Computed values

We ran r2SCAN+U on NiHfF6 (Fm-3m) and found that its cell volume V (32 atoms) is 509.4 Å³ and its volume per atom is 15.92 Å³. When Pt8 Si1 Ti2 (Immm) is calculated with r2SCAN meta-GGA, the cell volume V (22 atoms) is 335.7 Å³. We ran r2SCAN+rVV10 on Cl6 K1 Os1 Rb1 (P312) and found that its cell volume V (Z = 1) is 287.8 Å³ and its volume per atom is 31.98 Å³. We ran r2SCAN+rVV10 on Pt1 Si1 Ta1 (F4̄3m) and found that its cell volume V (Z = 4) is 212.2 Å³ and its volume per atom is 17.68 Å³. We ran r2SCAN meta-GGA on B1 Ru4 (P6₃/mmc) and found that its cell volume V (Z = 2) is 123.2 Å³. We ran GGA-PBEsol on Hf1 O8 Sr1 V2 (C2/m) and found that its cell volume V is 365.9 Å³ and its number of atoms in the cell is 24. When In1 Li1 Si1 Te4 (I4̄) is calculated with r2SCAN+rVV10, the cell volume V is 445.5 Å³ and the number of formula units Z is 2. When Co1 Nb1 Si1 (Pnma) is calculated with r2SCAN meta-GGA, the cell volume V (12 atoms) is 158.2 Å³ and the volume per atom is 13.18 Å³.